Calculated properties

According to r2SCAN, hexagonal Laves phase Cr₂Ta has a total spin moment of 0.00 μB/formula unit.
At the r2SCAN level, CdMg₂O₆Pu (R3, #146) shows a magnetic moment of 2.0 μB per formula unit.
According to PBE+U, KLi₆O₆V (R3̄m, #166) has a total magnetic moment per formula unit of 0.00 μB.
According to MS0, FeNiP (P6̄2m, #189) (remark: other calculations of this phase find no net moment) has a total spin moment of 1.87 μB per formula unit.